DFT results

- orthorhombic Hf4RhPd (space group Cmmm): r²SCAN electronic DOS at the Fermi energy 0.59 per eV per atom
- CaRhAlSi2 (space group I-4m2): r²SCAN electronic DOS at the Fermi energy 0.25 per eV per atom
- Sr2MgCu3Sn4 (space group P-4m2): r²SCAN electronic DOS at the Fermi energy 0.37 per eV per atom
- orthorhombic Sc2Pd2Si3 (space group Cmcm): r²SCAN electronic DOS at the Fermi energy 0.48 per eV per atom
- BaRh4As12 (space group Im-3): r²SCAN electronic DOS at the Fermi energy 0.45 per eV per atom
- tetragonal Ba2CuZn3Sn4 (space group P-4m2): r²SCAN electronic DOS at the Fermi energy 0.27 per eV per atom
- tetragonal MgZr2Ir3 (space group P4/mmm): r²SCAN electronic DOS at the Fermi energy 0.52 per eV per atom
- ZrPdAl (space group Cmcm): r²SCAN electronic DOS at the Fermi energy 0.69 per eV per atom
- trigonal NbV3C2As2 (space group P3m1): r²SCAN electronic DOS at the Fermi energy 0.51 per eV per atom
- monoclinic ordered Sc3AsTe1.5S0.5 (space group C2/m): r²SCAN electronic DOS at the Fermi energy 0.44 per eV per atom
- orthorhombic CaFeO3 (space group Imma): r2SCAN+U electronic DOS at the Fermi energy 0.11 per eV per atom
- LuCo6Ge6 (space group P6/mmm): r²SCAN electronic DOS at the Fermi energy 0.24 per eV per atom